First-principles data

## Sc3Ir2Zn in P4/mmm
DFT-r2SCAN results
states at Fermi level with spin-orbit coupling: 0.29 per eV per atom
cohesive energy with spin-orbit coupling: 5.27 eV/atom

## KF in Fm-3m, on the r2SCAN structure
evGW0 results
calculated band gap: 11.23 eV
measured: band gap 10.7 eV (rocksalt)

## Y4RuCu2In in R-3m
DFT-r2SCAN results
unscreened plasma energy of free electrons: 3.77 eV
least unscreened plasma energy over polarisations: 3.11 eV
lowest plasmon: 12.29 eV
sunlight absorbed by an opaque piece: 44 %
daylight through a 10 nm film: 32 %
width of hyperbolic range: 0.00 eV

## Mg2CdS3 in Fdd2
DFT-HSE06 results
calculated least direct gap: 3.61 eV
calculated band gap with spin-orbit coupling: 3.59 eV

## BiGeF5 in P1, holes
r²SCAN+SOC results
remark: The holes are so heavy that they may hop rather than move in bands, which the calculation assumes
Seebeck coefficient at 900 K (doping 1e+18 per cm³): 811 μV/K
Seebeck coefficient at 900 K (doping 1e+19 per cm³): 613 μV/K
Seebeck coefficient at 900 K (doping 1e+20 per cm³): 414 μV/K
Seebeck coefficient at 900 K (doping 1e+21 per cm³): 216 μV/K

## cinnabar (mercury sulfide), at a temperature of 300 K
r²SCAN+rVV10 results
frequency below which heat is carried (50%): 28 cm-1
frequency below which heat is carried (90%): 80 cm-1

## MnPaO3 in R-3c
DFT-HSE06 results
sizes of the largest moments within atomic spheres (Mn): 4.01 μB
sizes of the largest moments within atomic spheres (Pa): 0.75 μB

## CaBiO(PO4) in P-1
DFT-r2SCAN results
electron Frohlich coupling: 3.93
electron polaron binding: 237 meV
electron polaron mass: 3.9 m_e
hole Frohlich coupling: 4.40
hole polaron binding: 267 meV
hole polaron mass: 6.4 m_e